DFT results

Formula	Space group	System	Functional	Result
Hf3Te4S2	No. 156	-	r2SCAN+rVV10	occupied S 3p band center relative to the Fermi level -4.33 eV
NiPdPtZn	I-4m2	-	r2SCAN with spin–orbit coupling	μ_orb of Ni (spins ∥ c) 0.067 μ_B; m_L(Pt) with spins along the a direction 0.064 μ_B
Cu3Zn3As4O16	No. 14	-	r2SCAN meta-GGA	V/N 12.0 A^3/atom
BaMg2NiGa	P4/mmm	-	r2SCAN meta-GGA	ε″ (interband, 0.5 eV) 17; ε″ (interband, 0.75 eV) 15; ε″ (interband, 1 eV) 18; ε″ (interband, 1.25 eV) 16; ε″ (interband, 1.5 eV) 15; ε″ (interband, 2 eV) 19
TiCo2As	Fm-3m	-	r2SCAN meta-GGA	G-modulus 62 GPa; elastic modulus 167 GPa
aluminum nitride (AlN)	-	Be-S pair (Be_Al–S_N)	PBE0	(+/0) thermodynamic transition level above the valence band edge 0.68 eV
NiCo3	No. 194	-	r2SCAN meta-GGA	V/N 10.6 A^3/atom
4H-BaRuO3	P63/mmc	at 600 K	r2SCAN meta-GGA	cubic anharmonic force as a percentage of the harmonic force at classical thermal displacements 27; four-phonon scattering as a percentage of all scattering of heat-carrying phonons 19; off-diagonal contribution to lattice thermal conductivity in percent 23